## HoAs [Fm-3m]
r²SCAN+SOC results
remark: The undoped crystal's own electrons and holes change the coefficient by 10 μV/K or more up to 10²⁰ per cm³ at 300 K, up to 10²¹ at 600 K and up to 10²¹ at 900 K, and the second set's often at heavier doping and lower temperature too. Those values, of which some even have their sign reversed, hang on the overlap, and on giving electrons and holes the same relaxation time. r2SCAN can close a real gap. In the DFT code and without spin-orbit coupling, HSE06 gives these bands no gap
carrier concentration n = p in the undoped material at 300 K: 3.3e+20 cm^-3
carrier concentration n = p in the undoped material at 600 K: 3.5e+20 cm^-3
carrier concentration n = p in the undoped material at 900 K: 3.7e+20 cm^-3

## LaBiO4 [C2/c]
r²SCAN+SOC results
remark: The undoped crystal's own electrons and holes change the coefficient by 10 μV/K or more up to 10¹⁸ per cm³ at 900 K, and the second set's often at heavier doping and lower temperature too. Those values hang on the gap, and on giving electrons and holes the same relaxation time. r2SCAN usually makes a gap too narrow. HSE06 gives these bands a gap of 2.49 eV
carrier concentration n = p in the undoped material at 900 K: 2.9e+16 cm^-3

## BaLa2TiN4 [Cmcm]
r²SCAN+SOC results
remark: The undoped crystal's own electrons and holes change the coefficient by 10 μV/K or more up to 10¹⁸ per cm³ at 900 K, and the second set's often at heavier doping and lower temperature too. Those values hang on the gap, and on giving electrons and holes the same relaxation time. r2SCAN usually makes a gap too narrow. HSE06 gives these bands a gap of 1.95 eV
carrier concentration n = p in the undoped material at 900 K: 9.1e+16 cm^-3

## NbSe2Br2 [P-1]
HSE06+SOC results
carrier concentration n = p in the undoped material at 900 K: 4.9e+15 cm^-3

## CuScZrSe4 [Imma]
HSE06+SOC results
carrier concentration n = p in the undoped material at 300 K: 1.3e+16 cm^-3
carrier concentration n = p in the undoped material at 600 K: 8.9e+17 cm^-3
carrier concentration n = p in the undoped material at 900 K: 5.2e+18 cm^-3

## Ba5BiSbO2 [P4/mmm]
HSE06+SOC results
carrier concentration n = p in the undoped material at 300 K: 1.4e+14 cm^-3
carrier concentration n = p in the undoped material at 600 K: 7.8e+16 cm^-3
carrier concentration n = p in the undoped material at 900 K: 9.8e+17 cm^-3

## MgSb2Se4 [C2/m]
HSE06+SOC results
carrier concentration n = p in the undoped material at 600 K: 2.6e+14 cm^-3
carrier concentration n = p in the undoped material at 900 K: 2.6e+16 cm^-3

## HfP2 [Pnma]
HSE06+SOC results
carrier concentration n = p in the undoped material at 300 K: 3.9e+20 cm^-3
carrier concentration n = p in the undoped material at 600 K: 4.2e+20 cm^-3
carrier concentration n = p in the undoped material at 900 K: 4.7e+20 cm^-3

## HgBeTe2 [I-42d]
HSE06+SOC results
carrier concentration n = p in the undoped material at 900 K: 2.7e+15 cm^-3

## ordered Mg0.2Cd0.8Te [R3m]
HSE06+SOC results
carrier concentration n = p in the undoped material at 900 K: 1.5e+15 cm^-3

## La3RuI3 [P21/m]
r²SCAN+SOC results
remark: The undoped crystal's own electrons and holes change the coefficient by 10 μV/K or more up to 10²⁰ per cm³ at 300 K, up to 10²⁰ at 600 K and up to 10²¹ at 900 K, and the second set's often at heavier doping and lower temperature too. Those values hang on the overlap, and on giving electrons and holes the same relaxation time. r2SCAN can close a real gap. HSE06 gives these bands a gap of 0.14 eV
carrier concentration n = p in the undoped material at 300 K: 5.4e+19 cm^-3
carrier concentration n = p in the undoped material at 600 K: 1.7e+20 cm^-3
carrier concentration n = p in the undoped material at 900 K: 3.4e+20 cm^-3

## Y4N2Te2S [C2/m]
HSE06+SOC results
carrier concentration n = p in the undoped material at 900 K: 1.2e+16 cm^-3

## ErWC2 [Pnma]
r²SCAN+SOC results
remark: The undoped crystal's own electrons and holes change the coefficient by 10 μV/K or more up to 10²¹ per cm³ at 300 K, up to 10²¹ at 600 K and up to 10²¹ at 900 K, and the second set's often at heavier doping and lower temperature too. Those values, of which some even have their sign reversed, hang on the overlap, and on giving electrons and holes the same relaxation time. r2SCAN can close a real gap
carrier concentration n = p in the undoped material at 300 K: 2e+21 cm^-3
carrier concentration n = p in the undoped material at 600 K: 2.1e+21 cm^-3
carrier concentration n = p in the undoped material at 900 K: 2.3e+21 cm^-3

## Bi2AsS2 [C2/m]
r²SCAN+SOC results
remark: The undoped crystal's own electrons and holes change the coefficient by 10 μV/K or more up to 10¹⁹ per cm³ at 300 K, up to 10¹⁹ at 600 K and up to 10²⁰ at 900 K, and the second set's often at heavier doping and lower temperature too. Those values, of which some even have their sign reversed, hang on the gap, and on giving electrons and holes the same relaxation time. r2SCAN usually makes a gap too narrow. HSE06 gives these bands a gap of 0.12 eV
carrier concentration n = p in the undoped material at 300 K: 2.6e+18 cm^-3
carrier concentration n = p in the undoped material at 600 K: 1.5e+19 cm^-3
carrier concentration n = p in the undoped material at 900 K: 3.7e+19 cm^-3